Computed values

[r²SCANh] inverse spinel MgGa2O4 (space group Imma): cell volume = 280.0 Å³, number of formula units Z = 4
[PBEsol] PbSiGe₂ (space group P4̄m2): unit-cell volume (16 atoms) = 413.7 Å³
[r²SCAN+rVV10] Y₄TeS₂ (space group R3̄m): volume of the unit cell (hexagonal axes, 21 atoms) = 533.4 Å³
[HSE06] TiSi₅Mo₂Ru₄ (space group I4/mmm): volume of the unit cell (Z = 2) = 311.2 Å³
[r²SCAN+rVV10] N₃S₄Br (space group P2₁/m): volume of the unit cell (Z = 2) = 361.3 Å³
[r2SCAN] TiGeSb (space group P4/nmm): cell volume V (6 atoms) = 113.0 Å³
[r²SCAN+rVV10] beryllium bromide (space group Ibam): volume of the unit cell = 313.7 Å³, number of atoms in the cell = 12, volume per atom = 26.14 Å³
[r2SCAN] BaAg₂F₈ (space group I422): conventional cell volume = 388.1 Å³, number of atoms in the cell = 22